## IrPd2Zn4 (I4/mmm)
DFT-r2SCAN results
d$_{NN}$(Ir–Zn): 2.59 Å
d$_{NN}$(Pd–Zn): 2.59 Å

## Al1 Cr1 Ir1 V1 (F-43m)
DFT-r2SCAN results
d$_{NN}$(Cr–Al): 2.59 Å
d$_{NN}$(V–Cr): 2.59 Å
d$_{NN}$(V–Ir): 2.59 Å

## TiAuB (Cmcm)
DFT-r2SCAN results
nearest-neighbour spacing d(B–B): 1.76 Å
d$_{NN}$(Ti–B): 2.33 Å
d$_{NN}$(Au–B): 2.37 Å

## MAX-phase Ti$_2$GaC
DFT-r2SCAN results
d$_{NN}$(Ti–C): 2.11 Å
d$_{NN}$(Ti–Ga): 2.82 Å

## Cs2 F6 K3 Tl1 (C2/m)
DFT-r2SCAN results
d$_{NN}$(K–F): 2.65 Å
d$_{NN}$(Tl–F): 2.82 Å
d$_{NN}$(Cs–F): 2.90 Å

## Co2 Ni1 Pd8 (C2/m)
DFT-r2SCAN results
d$_{NN}$(Co–Pd): 2.62 Å
d$_{NN}$(Ni–Pd): 2.64 Å

## Cu1 Mn1 O12 V4 (C2)
r2SCAN+U results
d$_{NN}$(V–O): 1.65 Å
d$_{NN}$(Cu–O): 1.97 Å
d$_{NN}$(Mn–O): 2.03 Å

## Ru1 Ta1 Zr1 (Cmcm)
DFT-r2SCAN results
d$_{NN}$(Ta–Ru): 2.75 Å
d$_{NN}$(Zr–Ru): 2.80 Å

## Ir1 Rh1 Sn4 (P4/mmm)
DFT-r2SCAN results
d$_{NN}$(Rh–Sn): 2.75 Å
d$_{NN}$(Ir–Sn): 2.76 Å

## ordered CdTe$_{0.5}$S$_{0.5}$ (I-42d)
r2SCAN+rVV10 results
d$_{NN}$(Cd–S): 2.55 Å
d$_{NN}$(Cd–Te): 2.81 Å

## C$_{22}$H$_{30}$N$_{12}$NiO$_8$ (P-1)
r2SCAN+rVV10 results
d$_{NN}$(O–H): 0.97 Å
d$_{NN}$(C–H): 1.08 Å
d$_{NN}$(C–O): 1.23 Å
nearest-neighbour spacing d(N–N): 1.31 Å
d$_{NN}$(C–N): 1.33 Å
d$_{NN}$(Ni–N): 2.04 Å

## Br2 C4 K2 N4 Pt1 (P2$_1$/c)
DFT-r2SCAN results
d$_{NN}$(C–N): 1.16 Å
d$_{NN}$(Pt–C): 2.00 Å
d$_{NN}$(Pt–Br): 2.51 Å
d$_{NN}$(K–N): 2.86 Å